Calculations on tetragonal Mg$_2$Sn$_2$PbTe$_5$ (I4mm, tetragonal) (+3% uniaxial strain parallel to [110]) with M06-SX yield a calculated band gap E$_g$ of 0.97 eV. With HSE06, we obtain for tetragonal PdTi (P4/mmm, tetragonal) a calculated band gap E$_g$ of 0.00 eV. Calculations on cooperite (platinous sulfide) with rVV10 yield a calculated band gap E$_g$ of 0.23 eV. Measurements on it find a band gap of 0.64 eV (tetragonal, B17, polycrystal, thermal gap, p-type). With HSE06, we obtain for rock-salt PbSe (Fm-3m) a calculated band gap E$_g$ of 0.72 eV. Measurements on it find a band gap of 0.27 eV (approximate).